## SrGdSi4N7 (space group P63mc)
DFT (r2SCAN) results
volume of the unit cell: 312.5 Å³
number of formula units Z: 2
volume per atom: 12.02 Å³

## TiVSi2 (space group Pmn21)
DFT (r2SCAN) results
volume of the unit cell: 110.6 Å³
number of formula units Z: 2

## HfTa2NbC4 (space group P2/m)
DFT (r2SCAN) results
volume of the unit cell: 91.52 Å³
number of atoms in the cell: 8
volume per atom: 11.44 Å³

## Ni7GeAs2 (space group Pnma)
DFT (r2SCAN) results
volume of the unit cell (40 atoms): 489.6 Å³

## Ca(N3)2·2H2O (space group P2_1/c)
r2SCAN+rVV10 results
volume of the unit cell (Z = 4): 510.6 Å³
volume per atom: 9.820 Å³

## NaAgLu2Te4 (space group R3m)
hybrid DFT (HSE06) results
volume of the unit cell (hexagonal axes, 24 atoms): 748.6 Å³

## Sc2Zn2Sn (space group Cmmm)
hybrid DFT (HSE06) results
volume of the unit cell: 194.3 Å³
number of formula units Z: 2

## YMoB4 (space group Pbam)
hybrid DFT (HSE06) results
volume of the unit cell: 251.0 Å³
number of atoms in the cell: 24

## Ta48Ge15Sb (space group P1)
DFT (r2SCAN) results
volume of the unit cell (64 atoms): 1111 Å³
volume per atom: 17.36 Å³

## CuNbO3F (space group P-1)
r2SCAN+U results
volume of the unit cell (12 atoms): 138.8 Å³

## MgCdHg2Te4 (space group I-42m)
B3LYP results
volume of the unit cell: 590.7 Å³
number of atoms in the cell: 16

## ErRh3Si2 (space group Cccm)
DFT (r2SCAN) results
volume of the unit cell: 373.2 Å³
number of atoms in the cell: 24